Calculated properties

DFT (LDA) run on NiCuAl₂ intermetallic in P4/mmm, No. 123 finished: E_form = -0.50 eV atom⁻¹
DFT (r2SCAN) run on post-perovskite CaO₃Pt finished: E_form = -1.79 eV atom⁻¹
DFT (r2SCAN) run on BaZnS₂ (barium zinc sulfide) in I4̄2d, No. 122 finished: E_form = -1.61 eV atom⁻¹
DFT (r2SCAN) run on D03 Cu₃Sn finished: E_form = 0.09 eV atom⁻¹ [measured: Cu3Sn (orthorhombic Cu3Ti type, Pmmn): formation enthalpy -32.8 kJ/mol]
DFT (r2SCAN) run on NaPdH₂ (sodium palladium hydride) in P4/mmm, No. 123 finished: E_form = -0.30 eV atom⁻¹
optB86b-vdW run on Tl₃In₂Cl₇ (thallium indium chloride) in R3, No. 146 finished: E_form = -1.09 eV atom⁻¹
DFT (r2SCAN) run on YThPt₂ intermetallic in Amm2, No. 38 finished: E_form = -1.35 eV atom⁻¹
PET-OMAD-S (machine-learned potential) run on Hf₂ZrSe₆ (hafnium zirconium selenide) in C2/m, No. 12, free-standing 2D crystal, 1 layer (remark: doubtful: it includes the strain energy of another functional's geometry) finished: E_form = -1.31 eV atom⁻¹